Simulation summary

r2SCAN+rVV10 gives Na<sub>2</sub>Tl<sub>3</sub>Bi intermetallic (space group #12) a net moment per formula unit of 0.00 μB. GGA-PBEsol gives FePdSn<sub>2</sub>Pb<sub>2</sub> intermetallic (space group #5) (remark: another spin order may be lower) a net moment per formula unit of 1.89 μB. r2SCAN+rVV10 predicts that potassium gold oxide (KAuO<sub>2</sub>) (space group #63) has a net moment per formula unit of 0.00 μB. r2SCAN+D3(BJ) predicts that V3ReS8 (space group #25) (remark: another spin order may be lower) has a net moment per formula unit of 1.89 μB. r2SCAN meta-GGA gives NiCuAl<sub>3</sub> intermetallic (space group #164) a net moment per formula unit of 0.00 μB. r2SCAN meta-GGA predicts that ytterbium ruthenium rhodium silicide (Yb<sub>2</sub>Ru<sub>3</sub>RhSi<sub>4</sub>) (space group #115) has a net moment per formula unit of 0.65 μB. r2SCAN meta-GGA predicts that Fe4Pt (space group I4/m) has a net moment per formula unit of 11.91 μB. r2SCAN meta-GGA predicts that LiSr<sub>4</sub>B<sub>3</sub>N<sub>6</sub> (space group #229) has a net moment per formula unit of 0.00 μB.